DFT results

When Ca2Ni3RuGe4 (space group P-4m2) is calculated with DFT-r2SCAN, the Fermi-level DOS projected onto Ca 3d orbitals (per eV per Ca atom) is 0.30, the Fermi-level DOS projected onto Ni 3d orbitals (per eV per Ni atom) is 0.39, the Fermi-level DOS projected onto Ru 4d orbitals (per eV per Ru atom) is 0.55, the Fermi-level DOS projected onto Ge 4s orbitals (per eV per Ge atom) is 0.035 and the Fermi-level DOS projected onto Ge 4p orbitals (per eV per Ge atom) is 0.31.
We ran DFT-r2SCAN on the barium nickel indium phosphide BaNi₅InP₂ (space group P4/mmm) and found that its EFG tensor eigenvalue V_zz for Ba is -11.3 ×10²¹ V/m², its asymmetry parameter η of the Ba EFG tensor is 0.00, its unsigned quadrupole coupling constant (QCC) of Ba is 64.7 MHz, its Ba NQR frequency ν_NQR (highest line) is 32.3 MHz, its EFG tensor eigenvalue V_zz for In is -0.23 ×10²¹ V/m² and its asymmetry parameter η of the In EFG tensor is 0.00.